formula  symmetry  functional  result
Ba₂PdScO₆  #225  DFT (r2SCAN)  interband ε2 (3 eV) 3.9; interband ε2 (5 eV) 7.7
MgNi₆Si₄  #187  DFT (r2SCAN)  interband ε2 (0.5 eV) 66; interband ε2 (0.75 eV) 56; interband ε2 (1 eV) 40; interband ε2 (1.25 eV) 24; interband ε2 (1.5 eV) 17; interband ε2 (2 eV) 16
Ti2VMo3  Cmmm  DFT (r2SCAN)  interband ε2 (3 eV) 21; interband ε2 (5 eV) 14
BaZn₅  #63  DFT (r2SCAN)  interband ε2 (3 eV) 16; interband ε2 (5 eV) 3.9
Sc₃NiRh₂In₃  #189  DFT (r2SCAN)  interband ε2 (3 eV) 14; interband ε2 (5 eV) 7.3
KNi₂S₂  #139  DFT (r2SCAN)  interband ε2 (0.5 eV) 5.2; interband ε2 (0.75 eV) 7.0; interband ε2 (1 eV) 5.2; interband ε2 (1.25 eV) 4.2; interband ε2 (1.5 eV) 6.2; interband ε2 (2 eV) 5.2
Ag₂Au₅Al₂  #12  DFT (r2SCAN)  interband ε2 (0.5 eV) 74; interband ε2 (0.75 eV) 69; interband ε2 (1 eV) 48; interband ε2 (1.25 eV) 30; interband ε2 (1.5 eV) 21; interband ε2 (2 eV) 14
Hf₃PtCu₂Zn₃  #189  DFT (r2SCAN)  interband ε2 (0.5 eV) 75; interband ε2 (0.75 eV) 46; interband ε2 (1 eV) 25; interband ε2 (1.25 eV) 17; interband ε2 (1.5 eV) 15; interband ε2 (2 eV) 29
YPt₂In₃  #191  DFT (r2SCAN)  interband ε2 (0.5 eV) 53; interband ε2 (0.75 eV) 29; interband ε2 (1 eV) 17; interband ε2 (1.25 eV) 11; interband ε2 (1.5 eV) 12; interband ε2 (2 eV) 11
Zr₆P₂S  #12  DFT (r2SCAN)  interband ε2 (3 eV) 13; interband ε2 (5 eV) 9.6
BaPdInGa  #160  DFT (r2SCAN)  interband ε2 (0.5 eV) 45; interband ε2 (0.75 eV) 25; interband ε2 (1 eV) 21; interband ε2 (1.25 eV) 25; interband ε2 (1.5 eV) 15; interband ε2 (2 eV) 8.4
Na₂CuAuTe₂  #187  r2SCAN+rVV10  interband ε2 (0.5 eV) 7.7; interband ε2 (0.75 eV) 4.6; interband ε2 (1 eV) 3.5; interband ε2 (1.25 eV) 3.7; interband ε2 (1.5 eV) 4.2; interband ε2 (2 eV) 3.3